Simulation summary

At the DFT-HSE06 level, tetragonal Zr2ON2 (I4/mmm, No. 139) shows a calculated least direct gap of 3.05 eV and a calculated band gap with spin-orbit coupling of 2.69 eV. At the DFT-HSE06 level, monoclinic KRb3As2O5 (Cm, No. 8) shows a calculated least direct gap of 4.65 eV and a calculated band gap with spin-orbit coupling of 4.63 eV.